Computed values

| Crystal | Symmetry | Method | Result |
|---|---|---|---|
| diamond cubic silicon | - | GGA-PBEsol | cell volume 160.6 Å³; number of atoms in the cell 8; volume per atom 20.07 Å³ |
| O15Sc16 | R-3m, #166 | r²SCAN | unit cell volume (hexagonal axes) 1057 Å³; number of formula units Z 3 |
| GeNi2Si | Pmm2, #25 | PET-OMat-S (machine-learned potential) | cell volume 49.62 Å³; number of formula units Z 1; volume per atom 12.41 Å³ |
| BBr3O7Pb7 | C2/c, #15 | rev-vdW-DF2 | unit cell volume (Z = 8) 3122 Å³ |
| cubic perovskite AgF3Mg | Pm-3m, #221 | SevenNet-l3i5 (machine-learned potential) | unit cell volume 63.36 Å³; number of formula units Z 1 |
| LiO3W | R3c, #161 | r²SCAN | unit cell volume (hexagonal axes) 311.4 Å³; number of formula units Z 6; volume per atom 10.38 Å³ |
| As3Ga4In2P3 | P3m1, #156 | PET-OMat-S (machine-learned potential) | conventional cell volume 290.3 Å³; number of atoms in the cell 12 |
| L12 Fe3Pt | - | rev-vdW-DF2 | cell volume V (Z = 1) 51.04 Å³ |
| Al3NiPt2 | R3m, #160 | GGA-PBEsol | unit cell volume (hexagonal axes) 294.2 Å³; number of formula units Z 3 |
| K2MnPu2Se6 | C2/m, #12 | r2SCAN+rVV10 | cell volume V 656.3 Å³; number of formula units Z 2; volume per atom 29.83 Å³ |
| Al2Ir3Sc | P4/mmm, #123 | GGA-PBEsol | unit-cell volume (Z = 1) 85.75 Å³; volume per atom 14.29 Å³ |
| Ge2Pt2Th | P4/nmm, #129 | GGA-PBEsol | unit cell volume (10 atoms) 186.9 Å³ |
| Co2Nb | Fd-3m, #227 | GGA-PBEsol | unit-cell volume 293.5 Å³; number of formula units Z 8 |
| cubic titanium carbide | - | GGA-PBE | cell volume 81.10 Å³; number of formula units Z 4 |
| CsSe3YZn | Cmcm, #63 | r²SCAN | conventional cell volume 733.0 Å³; number of formula units Z 4 |
| CNTi2 | R-3m, #166 | GFN1-xTB (tight binding) | conventional cell volume (hexagonal axes) 114.2 Å³; number of atoms in the cell 12; volume per atom 9.514 Å³ |
| Sc3Ru3SiP2 | P-62m | r²SCAN | volume of the unit cell (9 atoms) 135.6 Å³; volume per atom 15.07 Å³ |
| B28C3 | P1, #1 | r²SCAN | unit cell volume 223.2 Å³; number of atoms in the cell 31; volume per atom 7.200 Å³ |
| InSc8ZnZr2 | I4/mmm, #139 | MACE-MPA-0 (machine-learned potential) | unit-cell volume (Z = 2) 560.9 Å³ |
| KSbF6 | Cmcm | GGA-PBE | volume of the unit cell 877.4 Å³; number of formula units Z 4 |
| Ge4MnO16Zn7 | P-1, #2 | PBE+U | unit cell volume (28 atoms) 338.8 Å³ |
| Sb4Te4Se3S | P1 | GGA-PBEsol | unit cell volume (12 atoms) 346.5 Å³ |
| 1T-NbSe2 | P-3m1 | HSE06+D3(BJ) | volume of the unit cell (3 atoms) 59.68 Å³; volume per atom 19.89 Å³ |
| Bi2MgO6Ti | R3, #146 | DFT-LDA | cell volume (hexagonal axes, 30 atoms) 360.3 Å³; volume per atom 12.01 Å³ |